Computed values

We ran DFT (PBEsol) on rock-salt CrN (Fm-3m) (remark: not the ground state) and found that its total spin moment per formula unit is 1.96 μB.

We ran r2SCAN+U on NaNiOsO4 (Pmc2_1) and found that its total spin moment per formula unit is 0.55 μB.

We ran revPBE on Fe4Ta2O9 (P-3c1) (remark: another spin order may be lower) and found that its total spin moment per formula unit is 16.00 μB.

When Sr3Ta2O7 (I4/mmm) is calculated with DFT (r2SCAN), the total spin moment per formula unit is 0.00 μB.

When BaCdS2 (P3_121) is calculated with HSEsol, the total spin moment per formula unit is 0.00 μB.

When Sr2CuF8 (C2/m) is calculated with DFT (PBEsol), the total spin moment per formula unit is 1.00 μB.

When In3TiBr6 (P21/c) is calculated with r2SCAN+U+rVV10, the total spin moment per formula unit is 1.0 μB.

When CsCrTe2O6 (P6_3mc) is calculated with DFT (r2SCAN) (remark: another spin order may be lower), the total spin moment per formula unit is 3.0 μB.

We ran HISS on Ni2Cu (I4_1/amd) (remark: another spin order may be lower) and found that its total spin moment per formula unit is 1.88 μB.

When Al3V2As3 (R32) is calculated with DFT (LDA) (remark: another spin order may be lower), the total spin moment per formula unit is 2.30 μB.

When dolomite-type SrSn(BO3)2 (R-3) is calculated with DFT (r2SCAN), the total spin moment per formula unit is 0.00 μB.

We ran r2SCAN+rVV10 on SrNb2Se4 (Pmn2_1) and found that its total spin moment per formula unit is 0.00 μB.

We ran DFT (r2SCAN) on FePd2Au (R-3m) (remark: another spin order may be lower) and found that its total spin moment per formula unit is 3.88 μB.

When Co5Ga3 (Cmmm) is calculated with DFT (r2SCAN), the total spin moment per formula unit is 5.93 μB.

We ran r2SCAN+rVV10 on Y2CuO2Cl3 (P3m1) and found that its total spin moment per formula unit is 0.00 μB.

We ran DFT (r2SCAN) on Ce2AuP2O (P-1) (remark: the magnetic order is undecided) and found that its total spin moment per formula unit is 2.00 μB.

We ran DFT (PBE) on KNaBe2N2 (Aea2) and found that its total spin moment per formula unit is 0.00 μB.

When Co2RhAl (P4/mmm) is calculated with rev-vdW-DF2 (remark: another spin order may be lower), the total spin moment per formula unit is 3.29 μB.

We ran DFT (r2SCAN) on Cr3Nb9S16 (C2/m) (remark: the magnetic order is undecided) and found that its total spin moment per formula unit is 5.45 μB.

We ran hybrid DFT (HSE06) on Zn2NF (Pna2_1) and found that its total spin moment per formula unit is 0.00 μB.

We ran RS-DDH on Mg2Al2MnS6 (C2/m) (remark: another spin order may be lower) and found that its total spin moment per formula unit is 5.00 μB.

When Y4IrI5 (C2/m) is calculated with DFT (PBEsol), the total spin moment per formula unit is 0.00 μB.

When MnCoTi2O6 (R3) is calculated with DFT (PBEsol) (remark: not the ground state), the total spin moment per formula unit is 4.0 μB.

We ran DFT (r2SCAN) on Li4PbS3 (R-3m) and found that its total spin moment per formula unit is 0.00 μB.